Calculated properties

orthorhombic Pt2GeSi (Pmc2_1), (110) slab, sites: 2
functional: RPA, on RPBE's structures
hydrogen adsorption energy in the random phase approximation: -0.59 eV
CO adsorption energy (RPA): -0.16 eV
RPA adsorption energy of H relative to that of CO: -0.43 eV